Compound  Symmetry  Theory  Result
Cu1 Ga4 Mg2 Ni1  Amm2  DFT (r2SCAN)  Cu quadrupolar coupling magnitude 6.36 MHz; maximum copper nuclear quadrupole resonance (NQR) frequency 3.45 MHz
CrTaO₄ (chromium tantalate)  P2/c  r2SCAN+U  Ta quadrupolar coupling magnitude 1266 MHz; maximum tantalum nuclear quadrupole resonance (NQR) frequency 269 MHz
Ba3 I2 O5 Sc2  I4/mmm  r2SCAN+rVV10  I quadrupolar coupling magnitude 184 MHz; maximum iodine nuclear quadrupole resonance (NQR) frequency 55.1 MHz
Ba1 Cu1 Se4 Te2  I-42m  r2SCAN+rVV10  Cu quadrupolar coupling magnitude 5.46 MHz; maximum copper nuclear quadrupole resonance (NQR) frequency 2.73 MHz; electric field gradient Vzz at Te -66.1 ×10²¹ V/m²; (Vxx − Vyy)/Vzz at the Te site 0.00; electric field gradient Vzz at Se 38.7 ×10²¹ V/m²; (Vxx − Vyy)/Vzz at the Se site 0.44
La1 S4 Ta1  I4₁/amd  r2SCAN+rVV10  Ta quadrupolar coupling magnitude 511 MHz; maximum tantalum nuclear quadrupole resonance (NQR) frequency 110 MHz; electric field gradient Vzz at S 1.71 ×10²¹ V/m²; (Vxx − Vyy)/Vzz at the S site 0.44; S quadrupolar coupling magnitude 2.86 MHz; maximum sulfur nuclear quadrupole resonance (NQR) frequency 1.48 MHz
Ga1 Ge1 La1  Cc  DFT (r2SCAN)  Ga quadrupolar coupling magnitude 17.4 MHz; maximum gallium nuclear quadrupole resonance (NQR) frequency 9.06 MHz; electric field gradient Vzz at Ge -7.83 ×10²¹ V/m²; (Vxx − Vyy)/Vzz at the Ge site 0.57; Ge quadrupolar coupling magnitude 37.1 MHz; maximum germanium nuclear quadrupole resonance (NQR) frequency 6.02 MHz
In1 La3 Mg2 Pt3  Amm2  DFT (r2SCAN)  In quadrupolar coupling magnitude 30.6 MHz; maximum indium nuclear quadrupole resonance (NQR) frequency 5.09 MHz
C₁₀H₈Br₂CuN₂  C2/c  r2SCAN+rVV10  Cu quadrupolar coupling magnitude 49.1 MHz; maximum copper nuclear quadrupole resonance (NQR) frequency 24.5 MHz; electric field gradient Vzz at Br 27.4 ×10²¹ V/m²; (Vxx − Vyy)/Vzz at the Br site 0.35; Br quadrupolar coupling magnitude 204 MHz; maximum bromine nuclear quadrupole resonance (NQR) frequency 104 MHz
La2 Ni1 O6 Zn1  C2/m  r2SCAN+U  Zn quadrupolar coupling magnitude 1.44 MHz; maximum zinc nuclear quadrupole resonance (NQR) frequency 0.404 MHz; electric field gradient Vzz at Ni -0.57 ×10²¹ V/m²; (Vxx − Vyy)/Vzz at the Ni site 0.90; Ni quadrupolar coupling magnitude 2.22 MHz; maximum nickel nuclear quadrupole resonance (NQR) frequency 1.25 MHz
Sr2LuNbO6  P21/c  DFT (r2SCAN)  Lu quadrupolar coupling magnitude 215 MHz; maximum lutetium nuclear quadrupole resonance (NQR) frequency 46.0 MHz; electric field gradient Vzz at Nb 1.13 ×10²¹ V/m²; (Vxx − Vyy)/Vzz at the Nb site 0.68; Nb quadrupolar coupling magnitude 8.72 MHz; maximum niobium nuclear quadrupole resonance (NQR) frequency 1.40 MHz
CaInF3  R3m  DFT (r2SCAN)  In quadrupolar coupling magnitude 255 MHz; maximum indium nuclear quadrupole resonance (NQR) frequency 42.5 MHz; electric field gradient Vzz at F -2.51 ×10²¹ V/m²; (Vxx − Vyy)/Vzz at the F site 0.95
Mn1 Mo1 Rh2  I4/mmm  DFT (r2SCAN)  Mn quadrupolar coupling magnitude 0.701 MHz; maximum manganese nuclear quadrupole resonance (NQR) frequency 0.210 MHz; electric field gradient Vzz at Rh 2.43 ×10²¹ V/m²; (Vxx − Vyy)/Vzz at the Rh site 0.00
Li1 O6 Pt1 Sr3  R-3c  DFT (r2SCAN)  Sr quadrupolar coupling magnitude 29.8 MHz; maximum strontium nuclear quadrupole resonance (NQR) frequency 4.59 MHz; electric field gradient Vzz at O 10.7 ×10²¹ V/m²; (Vxx − Vyy)/Vzz at the O site 0.04; O quadrupolar coupling magnitude 6.63 MHz; maximum oxygen nuclear quadrupole resonance (NQR) frequency 1.99 MHz
Co1 Mg1 Sn1  P4/nmm  DFT (r2SCAN)  Co quadrupolar coupling magnitude 22.8 MHz; maximum cobalt nuclear quadrupole resonance (NQR) frequency 4.85 MHz; electric field gradient Vzz at Sn 0.83 ×10²¹ V/m²; (Vxx − Vyy)/Vzz at the Sn site 0.18
As2 Ga1 Pd8  Immm  DFT (r2SCAN)  As quadrupolar coupling magnitude 20.8 MHz; maximum arsenic nuclear quadrupole resonance (NQR) frequency 10.4 MHz
Br4 Hg1 Na4  I4/m  r2SCAN+rVV10  Br quadrupolar coupling magnitude 8.35 MHz; maximum bromine nuclear quadrupole resonance (NQR) frequency 4.28 MHz
CaMg3Ta2N6  C2/m  DFT (r2SCAN)  Ta quadrupolar coupling magnitude 227 MHz; maximum tantalum nuclear quadrupole resonance (NQR) frequency 43.6 MHz
Al3 Pd2 Sm1  P6/mmm  DFT (r2SCAN)  Al quadrupolar coupling magnitude 6.82 MHz; maximum aluminum nuclear quadrupole resonance (NQR) frequency 1.97 MHz
BiMgInBr6  P-31c  r2SCAN+rVV10  Mg quadrupolar coupling magnitude 0.448 MHz; maximum magnesium nuclear quadrupole resonance (NQR) frequency 0.134 MHz; electric field gradient Vzz at In -0.53 ×10²¹ V/m²; (Vxx − Vyy)/Vzz at the In site 0.00; In quadrupolar coupling magnitude 9.83 MHz; maximum indium nuclear quadrupole resonance (NQR) frequency 1.64 MHz
BaNiF6  R-3m  r2SCAN+U  Ni quadrupolar coupling magnitude 0.718 MHz; maximum nickel nuclear quadrupole resonance (NQR) frequency 0.359 MHz; electric field gradient Vzz at F 20.7 ×10²¹ V/m²; (Vxx − Vyy)/Vzz at the F site 0.15
C₁₇H₁₃NO  P-1  r2SCAN+rVV10  N quadrupolar coupling magnitude 1.92 MHz; maximum nitrogen nuclear quadrupole resonance (NQR) frequency 1.84 MHz
C1 Co1 Na1 O7 P1  P2₁  r2SCAN+U  Co quadrupolar coupling magnitude 148 MHz; maximum cobalt nuclear quadrupole resonance (NQR) frequency 31.3 MHz; electric field gradient Vzz at C 2.51 ×10²¹ V/m²; (Vxx − Vyy)/Vzz at the C site 0.74; electric field gradient Vzz at P -1.01 ×10²¹ V/m²; (Vxx − Vyy)/Vzz at the P site 0.85
La1 N1 O2 Sc2  P-3m1  DFT (r2SCAN)  Sc quadrupolar coupling magnitude 5.86 MHz; maximum scandium nuclear quadrupole resonance (NQR) frequency 1.26 MHz; electric field gradient Vzz at O -0.23 ×10²¹ V/m²; (Vxx − Vyy)/Vzz at the O site 0.00; O quadrupolar coupling magnitude 0.141 MHz; maximum oxygen nuclear quadrupole resonance (NQR) frequency 0.042 MHz
Ga1 Ge1 S1  R-3m  r2SCAN+rVV10  Ge quadrupolar coupling magnitude 7.85 MHz; maximum germanium nuclear quadrupole resonance (NQR) frequency 1.31 MHz; electric field gradient Vzz at S -9.56 ×10²¹ V/m²; (Vxx − Vyy)/Vzz at the S site 0.00; S quadrupolar coupling magnitude 16.0 MHz; maximum sulfur nuclear quadrupole resonance (NQR) frequency 8.02 MHz
Ca2 O2 S2 Sn1  C2/m  DFT (r2SCAN)  S quadrupolar coupling magnitude 12.5 MHz; maximum sulfur nuclear quadrupole resonance (NQR) frequency 6.33 MHz
KLiFeBr4  I-4  r2SCAN+U+rVV10  Li quadrupolar coupling magnitude 0.048 MHz; maximum lithium nuclear quadrupole resonance (NQR) frequency 0.024 MHz; electric field gradient Vzz at Fe 27.3 ×10²¹ V/m²; (Vxx − Vyy)/Vzz at the Fe site 0.00; electric field gradient Vzz at Br 15.0 ×10²¹ V/m²; (Vxx − Vyy)/Vzz at the Br site 0.09
Ni2 Pd1 Ru1  P4/mmm  DFT (r2SCAN)  Ru quadrupolar coupling magnitude 4.42 MHz; maximum ruthenium nuclear quadrupole resonance (NQR) frequency 1.33 MHz; electric field gradient Vzz at Pd 1.74 ×10²¹ V/m²; (Vxx − Vyy)/Vzz at the Pd site 0.00; Pd quadrupolar coupling magnitude 27.8 MHz; maximum palladium nuclear quadrupole resonance (NQR) frequency 8.33 MHz
Cr1 Cu1 Ga1 O4  C222₁  r2SCAN+U  Cr quadrupolar coupling magnitude 9.77 MHz; maximum chromium nuclear quadrupole resonance (NQR) frequency 4.96 MHz
ThCuPO  P4/nmm  DFT (r2SCAN)  Cu quadrupolar coupling magnitude 1.25 MHz; maximum copper nuclear quadrupole resonance (NQR) frequency 0.625 MHz; electric field gradient Vzz at P 0.36 ×10²¹ V/m²; (Vxx − Vyy)/Vzz at the P site 0.00; electric field gradient Vzz at O 0.94 ×10²¹ V/m²; (Vxx − Vyy)/Vzz at the O site 0.00
Ca1 Pb1 Sr1  Pnma  DFT (r2SCAN)  Ca quadrupolar coupling magnitude 0.721 MHz; maximum calcium nuclear quadrupole resonance (NQR) frequency 0.152 MHz; electric field gradient Vzz at Pb -5.06 ×10²¹ V/m²; (Vxx − Vyy)/Vzz at the Pb site 0.92
Cu2GaTe2S  Cc  DFT (r2SCAN)  S quadrupolar coupling magnitude 9.78 MHz; maximum sulfur nuclear quadrupole resonance (NQR) frequency 4.91 MHz
ZrVGa  Pnma  DFT (r2SCAN)  V quadrupolar coupling magnitude 2.79 MHz; maximum vanadium nuclear quadrupole resonance (NQR) frequency 0.594 MHz; electric field gradient Vzz at Ga 4.40 ×10²¹ V/m²; (Vxx − Vyy)/Vzz at the Ga site 0.26; Ga quadrupolar coupling magnitude 18.2 MHz; maximum gallium nuclear quadrupole resonance (NQR) frequency 9.19 MHz